r²SCAN+rVV10 gives C10H12Cl2CuO6 (C2/c) a unit cell volume (124 atoms) of 1231 Å³ and a volume per atom of 9.930 Å³.
r2SCAN meta-GGA predicts that cubic AlCuLi2 (F-43m, no. 216) has a unit cell volume (16 atoms) of 217.8 Å³ and a volume per atom of 13.61 Å³.
SCAN predicts that monoclinic Hf5ZrN6 (C2/m, no. 12) has a unit-cell volume (Z = 2) of 274.9 Å³.
r2SCAN meta-GGA gives orthorhombic W3Y2O12 a cell volume (68 atoms) of 1434 Å³.
GGA-PBEsol predicts that ZnMgSe2 (P1) has a volume of the conventional unit cell of 388.2 Å³, a number of formula units Z of 4 and a volume per atom of 24.26 Å³.
optB86b-vdW predicts that rhombohedral ZrBr2 (R3m, no. 160) has a conventional cell volume (hexagonal axes) of 222.4 Å³, a number of atoms in the cell of 9 and a volume per atom of 24.71 Å³.
PET-OMAD-S+D3(BJ) (machine-learned potential) gives monoclinic BiSbSeTe2 (P2/m, no. 10) a unit cell volume of 289.1 Å³ and a number of formula units Z of 2.
r2SCAN meta-GGA gives SrB2O2S2 (Pbcn) a cell volume of 511.6 Å³, a number of atoms in the cell of 28 and a volume per atom of 18.27 Å³.
r2SCAN meta-GGA gives hexagonal Sc5Ge3 (P63/mcm, no. 193) a unit-cell volume of 322.1 Å³, a number of formula units Z of 2 and a volume per atom of 20.13 Å³.
PET-OMat-S (machine-learned potential) predicts that tetragonal Fe2Sr3O4I2 (I4/mmm, no. 139) has a volume of the conventional unit cell (22 atoms) of 473.5 Å³.
PET-OMAD-S (machine-learned potential) predicts that TaNbN2 (P-6m2) has a unit-cell volume of 42.62 Å³, a number of atoms in the cell of 4 and a volume per atom of 10.66 Å³.
r²SCAN+rVV10 predicts that tetragonal InCaP (P4/nmm, no. 129) has a volume of the conventional unit cell (6 atoms) of 152.3 Å³.
r2SCAN meta-GGA predicts that trigonal Sn4Cu5Ni2Sb4 (P-3m1, no. 164) has a cell volume V of 287.7 Å³, a number of atoms in the cell of 15 and a volume per atom of 19.18 Å³.
DFT-LDA predicts that trigonal K6O2S (P-31m, no. 162) has a conventional cell volume of 254.1 Å³ and a number of formula units Z of 1.
GGA-PBEsol predicts that tetragonal TaSi2 (I4/mmm, no. 139) has a unit cell volume (6 atoms) of 86.34 Å³.
rVV10 gives tetragonal BiIn2Sb (P4mm, no. 99) a cell volume V of 125.2 Å³ and a number of atoms in the cell of 4.
GGA-PBEsol predicts that tetragonal Al2Ru (P4/mmm, no. 123) has a cell volume V of 49.65 Å³, a number of atoms in the cell of 3 and a volume per atom of 16.55 Å³.
MACE-MPA-0 (machine-learned potential) gives orthorhombic SnZrPb2O6 (Amm2, no. 38) a unit cell volume (20 atoms) of 295.7 Å³.
r²SCAN+rVV10 gives tetragonal Tl2NaKTe4 (P4/mcc, no. 124) a volume of the conventional unit cell of 521.4 Å³, a number of formula units Z of 2 and a volume per atom of 32.59 Å³.
r²SCAN+U gives orthorhombic FeMnO3 (Pna21, no. 33) a unit cell volume (Z = 4) of 199.2 Å³.
PBE+D3(BJ) gives hexagonal CdPbSe2 (P-6m2, no. 187) a conventional cell volume (8 atoms) of 268.8 Å³.
r2SCAN meta-GGA predicts that rock-salt SnAs (Fm-3m) has a unit-cell volume (8 atoms) of 189.4 Å³.
PBE+D3(BJ) predicts that tetragonal Ti2GeO2 (I-4m2, no. 119) has a cell volume (10 atoms) of 160.8 Å³.
r2SCAN meta-GGA predicts that monoclinic Al3O5H (Cc, no. 9) has a unit-cell volume (36 atoms) of 292.7 Å³.